Computed values

formula, symmetry, system, functional, remark, result
1T-TaS2–1L MoTe2 interface, -, -, r2SCAN+rVV10 with HSE06 band edges, "this method failed a lab check: a barrier's change between two contacts, against spectra", n-type barrier height 1.158 eV; p-type barrier height 0.218 eV
CsNaPH, P3m1, P = 1 GPa, r2SCAN, -, static relative permittivity 8.6
Ba9In4, I4/m, "(001)-oriented surface, top layer Ba9In4, then Ba9In4", r2SCAN, -, average surface stress (fxx + fyy)/2 (positive in tension) 0.3 N/m
ordered Ta0.5Nb0.5W2, C2/m, -, r2SCAN, -, lattice parameter along the a axis 10.19 Å; b-axis lattice constant 3.203 Å; c-axis lattice parameter 6.408 Å; D_calc 16.89 g cm⁻³; avg. NN distance rNN 2.758 Å; lattice angle β of the conventional cell 108.3 °
olivine-type Mg2GeSe4, -, "Se-on-Ge antisite, growth conditions most conducive to defect formation", r2SCAN with HSE06 band edges, further charges may be stable, "E_f(q = +1, EF = E_VBM) 1.08 eV; E_f(q = 0, EF = E_VBM) 1.75 eV; E_f(q = -1, EF = E_VBM) 3.44 eV; E_f(q = -2, EF = E_VBM) 5.43 eV"
CsSnSe2S, P-1, at 300 K, r2SCAN+rVV10, -, median velocity of phonons carrying heat along the best-conducting direction 1.3 km s⁻¹; median phonon scattering time for heat-carrying modes in the direction of best heat conduction 9.3 ps
Tl2NbOCl5, I4mm, -, r2SCAN+rVV10, -, formation energy -1.63 eV atom⁻¹
CaLaSe2, P4/mmm, -1.5% biaxial strain in the (001) plane, HSEsol+SOC, -, calculated energy band gap 0.00 eV